Calculated properties

HSE06 predicts that orthorhombic PbCrO₄B (Pnma) has a computed band gap of 3.40 eV. HISS gives the (010) surface of Ba3Pd2Cu2 (C2/m) (8.7 Å film) a computed band gap of 0.00 eV. HSE06 gives monoclinic Ba₆AsN₂Br₃ (C2/m) a computed band gap of 2.02 eV. MS0 gives cubic Cu₄NbMg (F-43m) (in the MgHfCu₄ lattice) a computed band gap of 0.00 eV.